{"compound": "C18H13N3O3", "space_group": "P-1", "method": "r2SCAN+rVV10 shifted to the HSE06 gap", "direct absorption onset at α = 10 μm⁻¹ [eV]": 2.13, "theoretical maximum power conversion efficiency of a 0.5 μm thick solar cell from direct absorption [%]": 20.9}
{"compound": "Cu2TeCl2", "space_group": "P-1", "method": "r2SCAN+rVV10 shifted to the HSE06 gap", "direct absorption onset at α = 10 μm⁻¹ [eV]": 0.63, "direct contribution to the absorption coefficient at 589 nm [per μm]": 58, "theoretical maximum power conversion efficiency of a 0.5 μm thick solar cell from direct absorption [%]": 10.9}